First-principles data

| compound | symmetry | functional | result |
|---|---|---|---|
| cubic SnIrSc | F-43m | MS2 | cell volume V (Z = 4) 252.4 Å³ |
| rhombohedral CdMg<sub>4</sub>Se<sub>2</sub>Te<sub>3</sub> | R3m | PBEsol | cell volume V (hexagonal axes) 920.6 Å³; number of formula units Z 3 |
| Ho$_3$NiPt$_2$Ge$_3$ | P-62m | PBE | cell volume V (Z = 1) 169.9 Å³ |
| IrCu2Al | I4/mmm | r²SCAN+rVV10 | cell volume V 101.3 Å³; number of atoms in the cell 8; volume per atom 12.66 Å³ |
| cubic Fe<sub>3</sub>Mo | Pm-3m | MS-B86bl | cell volume V (4 atoms) 46.57 Å³ |
| trigonal CdV<sub>2</sub>O<sub>6</sub> (cadmium metavanadate) | P-31m | CHGNet 0.3.0 (machine-learned potential) | cell volume V 106.2 Å³; number of atoms in the cell 9 |
| cubic Ag<sub>4</sub>ScMg<sub>3</sub> | Im-3m | PBE | cell volume V 306.0 Å³; number of atoms in the cell 16 |
| cubic Ge<sub>3</sub>N<sub>4</sub> (germanium nitride) | I-43d | PET-OMat-S+D3(BJ) (machine-learned potential) | cell volume V (28 atoms) 319.9 Å³ |